Formula & Symmetry & Case & Method & Remark & Result \\
\hline
orthorhombic HfPtNiCu & Pmmm, #47 & - & HSE06 & - & wavenumber of the lowest-lying optical phonon at the Brillouin zone centre (negative if imaginary) 106.9 cm⁻¹ \\
tetragonal La$_{5}$AuS$_{8}$ & I$\bar{4}$, #82 & - & SevenNet-l3i5 (machine-learned potential) & - & volume per atom 23.7 A^3/atom \\
orthorhombic Sr$_{2}$AuAl & Amm2, #38 & - & MACE-MPA-0 (machine-learned potential) & - & enthalpy of formation -0.48 eV/atom \\
tetragonal Ta$_{2}$FePd & P4/mmm, #123 & - & r2SCAN & - & volume-normalized absorption cross section of a small nanosphere in water (400–700 nm) 14 μm²/μm³; volume-normalized absorption cross section of a small nanosphere in water (700–1350 nm) 3.7 μm²/μm³ \\
tetragonal Nb$_{3}$Cr$_{2}$Ru & P4/mmm, #123 & - & r2SCAN & - & ⟨q$_{Bader}$⟩(Nb) 0.62 e; ⟨q$_{Bader}$⟩(Cr) -0.32 e; ⟨q$_{Bader}$⟩(Ru) -1.22 e \\
Li2ZnCl2Br2 & Cmmm & - & PBEsol & - & wavenumber of the lowest-lying optical phonon at the Brillouin zone centre (negative if imaginary) 66.44 cm⁻¹; one-third of the trace of the high-frequency dielectric tensor 3.646; long-wavelength index of refraction (isotropic average) 1.909 \\
hexagonal Ta$_{4}$CP$_{2}$ & P$\bar{6}$2m, #189 & - & r2SCAN & - & enthalpy of formation -0.81 eV/atom \\
tetragonal LaSnO & P4/nmm, #129 & - & TASK & - & computed bandgap 0.00 eV \\
UFe4P12 & Im-3 & (310) surface, ending in P over 2 Fe & r2SCAN & - & vacuum work function 4.77 eV \\
orthorhombic Tl$_{4}$TiO$_{4}$ & Pnma, #62 & - & r²SCAN+rVV10 & - & shear modulus 9.4 GPa; elastic modulus 21.4 GPa \\
monoclinic YBi$_{3}$S$_{6}$ & P2$_{1}$/m, #11 & - & r²SCAN and r²SCAN+rVV10 & - & highest infrared-active longitudinal optical mode frequency 320 cm⁻¹ \\
monoclinic tungsten trioxide & P2$_{1}$/c, #14 & Cu interstitial defect (Cu$_{i}$) & HSE06 & further charges may be stable & zero-phonon line energy E$_{ZPL}$ for capture of a hole by the defect with charge +1 2.08 eV; structural relaxation energy after a defect of charge +1 captures a hole 1.33 eV; peak emission energy E$_{em}$ for hole capture at charge +1 (if radiative) 0.75 eV; emission linewidth at 300 K for hole capture by the +1 charge state 0.69 eV \\
tetragonal KLiPa$_{2}$Se$_{5}$ & I4/mcm, #140 & - & r²SCAN+rVV10 & - & nearest-neighbour Li–Se distance 2.45 Å; nearest-neighbour Pa–Se distance 2.84 Å; nearest-neighbour K–Se distance 3.51 Å \\
trigonal Ag$_{2}$ScInO$_{4}$ & P$\bar{3}$m1, #164 & H interstitial defect (H$_{i}$), chemical potential limit: equilibrium with host decomposition phases & r²SCAN with HSE06 band edges & - & formation energy E$_{f}$ of the defect with charge +1 for a Fermi level at the top of the valence band 0.17 eV; formation energy E$_{f}$ of the defect with charge 0 for a Fermi level at the top of the valence band 2.29 eV; formation energy E$_{f}$ of the defect with charge -1 for a Fermi level at the top of the valence band 4.80 eV \\
rhombohedral PbBi$_{2}$MgO$_{6}$ & R3, #146 & - & r2SCAN & - & electron effective mass 3.10 mₑ \\
cubic ZrRuCo$_{4}$ & F$\bar{4}$3m, #216 & - & PBEsol & - & magnetization M 1.05 μ_B/atom \\
tetragonal TiMnCo$_{4}$Ge$_{2}$ & I4$_{1}$/amd, #141 & double counting: fixed, kelvin: 600 & r²SCAN+DMFT at 600 K with a fixed double counting, paramagnetic & - & DMFT gap in the paramagnetic phase 0.0 eV; max. long-lived local moment m$_{z}$ (DMFT, PM phase) 3.41 Bohr magnetons; largest equal-time local moment along one axis in DMFT 3.59 Bohr magnetons \\
LiTlPaS3 & Cmcm & - & r2SCAN & - & energy above hull (E$_{hull}$) 15 meV atom⁻¹; energy of cohesion 4.62 eV/atom; ρ 5.92 g cm⁻³; spin-orbit-corrected formation energy per atom -1.438 eV/atom \\
cubic Bi$_{12}$SnO$_{20}$ & I23, #197 & - & AMSET (on r²SCAN's bands) & - & electron mobility in the photodiode 15.2 cm² V⁻¹ s⁻¹; hole drift mobility in the photodiode 8.5 cm² V⁻¹ s⁻¹ \\
GaAs/GaAs0.25P0.75 on GaAs(001) & - & - & HSE06 + spin-orbit coupling & - & conduction band step from GaAs to GaAs$_{0.25}$P$_{0.75}$ 0.151 eV; valence band step from GaAs$_{0.25}$P$_{0.75}$ to GaAs 0.195 eV; computed E$_{g}$(GaAs) 1.304 eV; computed E$_{g}$(GaAs$_{0.25}$P$_{0.75}$) 1.650 eV \\
hocartite (Ag$_{2}$FeSnS$_{4}$) & - & migration of the Ag vacancy, ion charge: 1, path: the easiest that leads in all three directions & r²SCAN on a learned potential's paths & - & 3D migration barrier 1.40 eV \\
orthorhombic Sc$_{2}$ZrO$_{5}$ & Cmcm, #63 & - & Boltzmann equation in r²SCAN & - & r2SCAN BTE coherent share of κ$_{lat}$ at 300 K 3.66 %; ratio of maximum to minimum directional lattice thermal conductivity at 300 K from the Boltzmann transport equation with the r2SCAN functional 1.41; lowest directional κ$_{L}$ at 300 K (r2SCAN, phonon BTE) 10.30 W/(m K); mean phonon Γ/ω at 300 K (r2SCAN BTE) 1.57 %; average lattice thermal conductivity at 300 K from the Boltzmann transport equation with r2SCAN 12.82 W/(m K); r²SCAN κ$_{l}$,avg at T = 300 K and grain size d = 20 nm 4.67 W/(m K) \\
Zr5Pb3Sb & P63/mcm & - & r2SCAN & - & shear modulus 62.6 GPa; elastic modulus 157 GPa; Poisson ratio 0.25; ρ 9.57 g cm⁻³; bulk modulus (K) 105 GPa; universal anisotropy index A^U 0.04 \\
rhombohedral ThNi$_{2}$Zn & R$\bar{3}$m, #166 & - & r2SCAN & - & nearest-neighbour Ni–Zn distance 2.47 Å; nearest-neighbour Th–Ni distance 2.79 Å \\